{"compound": "Y₃LaSe₄", "space_group": "Pm3̄m", "method": "r²SCAN+rVV10", "n(La 5d) per atom summed over filled states": 2.3, "n(La 4f) per atom summed over filled states": 0.2, "La 4f-band center vs. EF (occupied states) [eV]": -2.46, "n(Y 4d) per atom summed over filled states": 2.1, "n(Se 4p) per atom summed over filled states": 4.5, "Se 4p-band center vs. EF (occupied states) [eV]": -5.07}
{"compound": "NbLiNaBr₆", "space_group": "P3̄1c", "method": "r²SCAN+rVV10", "n(Nb 4d) per atom summed over filled states": 3.6, "n(Br 4p) per atom summed over filled states": 5.4, "Br 4p-band center vs. VBM (occupied states) [eV]": -3.28}
{"compound": "MoWZrO₈", "space_group": "P3m1", "method": "r²SCAN+rVV10", "n(Zr 4d) per atom summed over filled states": 1.6, "Zr 4d-band center vs. VBM (occupied states) [eV]": -3.16, "n(W 5d) per atom summed over filled states": 3.1, "W 5d-band center vs. VBM (occupied states) [eV]": -3.45, "n(Mo 4d) per atom summed over filled states": 3.4, "Mo 4d-band center vs. VBM (occupied states) [eV]": -3.57}
{"compound": "Rh₁₂Zr₄P", "space_group": "Im3̄m", "method": "r2SCAN meta-GGA", "n(Zr 4d) per atom summed over filled states": 2.8, "Zr 4d-band center vs. EF (occupied states) [eV]": -2.86, "n(Rh 4d) per atom summed over filled states": 8.2, "Rh 4d-band center vs. EF (occupied states) [eV]": -2.79, "n(P 3p) per atom summed over filled states": 3.2, "P 3p-band center vs. EF (occupied states) [eV]": -6.33}